Calculated properties

CsZr4Si4Te4 in Cmmm, no. 65 by r2SCAN+rVV10 → volume of the unit cell (26 atoms) 697.1 Å³, volume per atom 26.81 Å³
GeSi7C8 in F-43m by DFT (r2SCAN) → unit cell volume 673.3 Å³, number of atoms in the cell 64
ordered Mg0.5Zn0.5F2 in I41/a, no. 88 by r2SCAN+rVV10 → unit cell volume (24 atoms) 254.6 Å³
In4Bi3SbS8 in R-3m by DFT (PBEsol) → unit cell volume (hexagonal axes) 1194 Å³, number of formula units Z 3